DFT results

formula  space group  functional  result
Mg3V2O5  P2, #3  r2SCAN+U  volumetric mass density 4.40 g/cc
Zr2Mn4BeN2  Ama2, #40  r2SCAN+rVV10  net magnetic moment μ 0.05 μB/atom
Lu5Se4  R-3m  DFT (r2SCAN)  maximum local magnetic moment 0.06 μB; magnetisation μ0M 0.02 T; absolute DOS spin polarization at EF 1 %
CuFeO(PO4)  C2/c, #15  r2SCAN+rVV10  enthalpy of formation -1.80 eV/atom
CsMn4AsS3  I4mm, #107  DFT (r2SCAN)  maximum local magnetic moment 3.99 μB; magnetisation μ0M 0.00 T; absolute DOS spin polarization at EF 0.0 %; energy gain of the FM state over the most stable alternative spin configuration -350 meV per magnetic atom
Cr3F7  C2/m, #12  r2SCAN+U  volumetric mass density 3.73 g/cc
LiCrVTe3  R3c, #161  r2SCAN+rVV10  volumetric mass density 6.04 g/cc; formation energy with respect to competing phases 29 meV/atom; cohesive energy of the solid 3.65 eV/atom; Fermi-level density of states 0.15 per eV per atom
NiPd2F6  P42/mnm, #136  r2SCAN+U  maximum altermagnetic spin splitting 0.22 eV; average altermagnetic spin splitting 0.037 eV; energy gain of the most stable altermagnetic configuration over the lowest non-altermagnetic one 10.5 meV per magnetic atom